Calculated properties

- AlCr2Ti2C3 MAX phase: r2SCAN meta-GGA ρ_calc 4.96 g cm⁻³, energy relative to the most stable decomposition products -2 meV per atom, total DOS at the Fermi energy 0.20 per eV per atom